HISS run on hexagonal GeRu [P6/mmm] finished: softest optical mode frequency at q = 0 (negative if unstable) = -164.3 cm⁻¹
r2SCAN run on orthorhombic MoN3Y [Ama2], ε_biax = +1.5% in the (010) plane, all other strains zero finished: softest optical mode frequency at q = 0 (negative if unstable) = 70.12 cm⁻¹, average high-frequency dielectric constant = 7.536, static refractive index n(0) averaged over directions = 2.745
PBEsol run on FrInO2 [I-42d], -2% uniaxial strain along [100] finished: softest optical mode frequency at q = 0 (negative if unstable) = 56.68 cm⁻¹, average high-frequency dielectric constant = 4.200, static refractive index n(0) averaged over directions = 2.049
PBEsol run on hexagonal ordered Cs0.5Na0.5LaO2 [P-6m2] finished: softest optical mode frequency at q = 0 (negative if unstable) = 21.21 cm⁻¹, average high-frequency dielectric constant = 4.048, static refractive index n(0) averaged over directions = 2.012, Δn (ne − no) = -0.183
r²SCAN+rVV10 run on trigonal MnTe2 [P-3m1] finished: softest optical mode frequency at q = 0 (negative if unstable) = 81.88 cm⁻¹
r2SCAN run on monoclinic BaS4SrZr [P2_1/m], in the BaSrTiS4 lattice finished: softest optical mode frequency at q = 0 (negative if unstable) = -64.43 cm⁻¹, average high-frequency dielectric constant = 4.856, static refractive index n(0) averaged over directions = 2.204
r²SCAN+D3(BJ) run on ilmenite-type MgGeO3 [R-3], -3% uniaxial strain along [0001], other dimensions held finished: softest optical mode frequency at q = 0 (negative if unstable) = 215.6 cm⁻¹, average high-frequency dielectric constant = 3.366, static refractive index n(0) averaged over directions = 1.835, Δn (ne − no) = -0.091 [measured: unstrained MgGeO3 (phase not stated): refractive index = 1.755 (at 589 nm, middle principal value)]
HSE06 run on Sr2MnO3 [Immm], on the lattice of Sr2CuO3 finished: softest optical mode frequency at q = 0 (negative if unstable) = 124.9 cm⁻¹
r2SCAN run on trigonal HgIO6Y [P312] finished: softest optical mode frequency at q = 0 (negative if unstable) = -32.72 cm⁻¹, average high-frequency dielectric constant = 4.040, static refractive index n(0) averaged over directions = 2.010, Δn (ne − no) = -0.145
PBEsol run on chalcopyrite As2CdSn [I-42d] finished: softest optical mode frequency at q = 0 (negative if unstable) = 40.03 cm⁻¹
r2SCAN run on trigonal AlIn3N3P [P3m1] finished: softest optical mode frequency at q = 0 (negative if unstable) = 58.49 cm⁻¹
HSE06 run on AlB2-type VB2 [P6/mmm], -1.5% uniaxial strain along [0001] finished: softest optical mode frequency at q = 0 (negative if unstable) = 503.5 cm⁻¹